Computed values

rhombohedral GaAlAsP [R3m] | r2SCAN with spin–orbit coupling | intrinsic Seebeck coefficient at 900 K with DOS scattering -320 μV/K
orthorhombic K₂GeAs₂ [Ibam] | r2SCAN with spin–orbit coupling (remark: The undoped crystal's own electrons and holes change the coefficient by 10 μV/K or more up to 10¹⁸ per cm³ at 900 K, and the second set's often at heavier doping and lower temperature too. Those values hang on the gap, and on giving electrons and holes the same relaxation time. r2SCAN usually makes a gap too narrow. HSE06 gives these bands a gap of 1.58 eV) | intrinsic Seebeck coefficient at 600 K with DOS scattering 68 μV/K | intrinsic Seebeck coefficient at 900 K with DOS scattering 0 μV/K
kermesite (Sb₂OS₂) | HSE06 with spin–orbit coupling | intrinsic Seebeck coefficient at 900 K with DOS scattering -866 μV/K
rock-salt PbPo | HSE06 with spin–orbit coupling | intrinsic Seebeck coefficient at room temperature with DOS scattering 26 μV/K | intrinsic Seebeck coefficient at 600 K with DOS scattering 2 μV/K | intrinsic Seebeck coefficient at 900 K with DOS scattering -10 μV/K